With r2SCAN+rVV10 with HSE06 band edges, we obtain for P63/mmc MoS2(0001) on Pna21 CdP2(100) a band offset VBM(MoS2) − VBM(CdP2) of -0.51 eV and a band offset CBM(MoS2) − CBM(CdP2) of -1.18 eV.
Calculations on the 121Sb Mössbauer effect in Ni2 Sb1 Te1 [P-3m1, #164] with r2SCAN+rVV10 yield an isomeric shift of Sb referred to InSb of 0.16 mm/s, a Sb quadrupole coupling constant of -5.61 mm/s, an electric field gradient V_zz at Sb of 12.8 ×10²¹ V/m² and a quadrupole asymmetry parameter for antimony of 0.00.
With RPA@r2SCAN, we obtain for B4 N5 Sb1 [I-4, #82] (remark: doubtful: it includes the strain energy of another functional's geometry) a formation enthalpy of -0.17 eV atom⁻¹.
With rVV10, we obtain for zinc-blende manganese sulfide a cell parameter a of 5.473 Å. Experimentally, it has a = 5.6 Å (β, cF8).
Calculations on GaN with an Al0.8Mg0.2O1.4 overlayer with r2SCAN with hybrid band edges (remark: a learned potential made the glass; this method failed a lab check: barrier for electrons) yield a band offset CBM(Al0.8Mg0.2O1.4) − CBM(GaN) of 2.438 eV.
With DFT-PBEsol, we obtain for Ba2CaPbS4 [P2/m] a bulk modulus of 53 GPa.
With DFT-r2SCAN, we obtain for CoPt5Ni6 [Immm] a net magnetization of 0.74 μ_B/atom.
With DFT-r2SCAN, we obtain for hafnium copper germanide (Hf3Cu4Ge4) [Immm, #71] a mean interband ε″ (800–2500 nm) of 26.
With PBEsol+DMFT at 600 K with a fixed double counting, paramagnetic, we obtain for CuCoSe2 [P-42m] (double counting: fixed, bands: pbesol, kelvin: 600) an energy gap from paramagnetic DMFT of 0.0 eV, a mass enhancement m*/m from DFT+DMFT of 1.68, a Sommerfeld constant per formula unit calculated within DMFT of 14.6 mJ/(mol K²), a largest dynamically screened local magnetic moment along a single axis in the paramagnetic phase (DMFT) of 0.78 Bohr magnetons and a largest DMFT instantaneous on-site magnetic moment (z component) of 1.68 Bohr magnetons.
Calculations on lead calcium sulfide (Pb2CaS3) [P-3m1, #164] with DFT-PBEsol yield a V/N of 24.8 A^3/atom.
Calculations on As2 Ge1 Hg2 P2 Sn1 [C2, #5] (1/1 superlattice) with DFT-r2SCAN yield an average distance d_avg from P to the 4 nearest atoms of 2.510 Å and an average distance d_avg from As to the 4 nearest atoms of 2.591 Å.
Calculations on CuPbH6 [R-3m] with vdW-DF-cx yield a calculated electronic band gap of 0.00 eV.